Formula & Space group & System & Theory & Remark & Result \\
\hline
Sc5Si2S2 & Cmce & - & r2SCAN & - & volume 18 Å^3/atom \\
SnTl2Cl6 & No. 225 & - & PBEsol & - & m_e* 0.42 mₑ \\
Sr3P6O6N8 & No. 147 & substitutional lithium impurity at the strontium site, crystallographic site 2d, x/a = 1/3, y/b = 2/3, z/c = 0.12 & r2SCAN with HSE06 band edges & further charges may be stable & (-1/0) acceptor level above the valence band 0.76 eV; (-1/0) acceptor level below the conduction band 5.25 eV \\
spinel Co2ZnO4 & - & - & r2SCAN+U & - & shear modulus 94.4 GPa; elastic modulus 249 GPa; Poisson's ratio σ 0.32; mass density 6.25 g/cm^3; bulk modulus −V(∂P/∂V) 229 GPa; universal anisotropy index A^U 0.36 \\